{"compound": "ScRhGe", "space_group": "P6̄2m, No. 189", "method": "PBEsol+DMFT", "Sommerfeld coefficient γ [mJ/(mol K²)]": 3.039}
{"compound": "Pt4TiSSe9", "space_group": "P3m1", "method": "PBEsol+DMFT", "Sommerfeld coefficient γ [mJ/(mol K²)]": 7.42}
{"compound": "Co₅RuGe₂Si", "space_group": "Amm2, No. 38", "method": "PBEsol+DMFT", "Sommerfeld coefficient γ [mJ/(mol K²)]": 94.23}
{"compound": "Co₃Ag₃Sn₂", "space_group": "P4̄m2, No. 115", "method": "PBEsol+DMFT", "Sommerfeld coefficient γ [mJ/(mol K²)]": 20.016}
{"compound": "CrCoB", "space_group": "Fmmm, No. 69", "method": "PBEsol+DMFT", "Sommerfeld coefficient γ [mJ/(mol K²)]": 16.146}
{"compound": "titanium monotelluride (TiTe)", "space_group": "P6̄m2, No. 187", "method": "PBEsol+DMFT", "Sommerfeld coefficient γ [mJ/(mol K²)]": 1.572}
{"compound": "Zr₂PdAl", "space_group": "P4/mmm, No. 123", "method": "PBEsol+DMFT", "Sommerfeld coefficient γ [mJ/(mol K²)]": 6.420}
{"compound": "Ni₄Au₃", "space_group": "I4/mmm, No. 139", "method": "PBEsol+DMFT", "Sommerfeld coefficient γ [mJ/(mol K²)]": 84.56}
{"compound": "VSnS3Se", "space_group": "Pm", "system": "on the lattice of TaSnS3Se", "method": "PBEsol+DMFT", "Sommerfeld coefficient γ [mJ/(mol K²)]": 26.304}
{"compound": "Rh₂ZnIn", "space_group": "P4/mmm, No. 123", "system": "-2% biaxial strain in the (110) plane", "method": "PBEsol+DMFT", "Sommerfeld coefficient γ [mJ/(mol K²)]": 3.336}
{"compound": "Rh₃Sn", "space_group": "I4/mmm, No. 139", "method": "PBEsol+DMFT", "Sommerfeld coefficient γ [mJ/(mol K²)]": 19.236}
{"compound": "BaRu₂Ge₂", "space_group": "Fddd, No. 70", "system": "+3% biaxial strain in the (010) plane, other dimensions held", "method": "PBEsol+DMFT", "Sommerfeld coefficient γ [mJ/(mol K²)]": 4.130}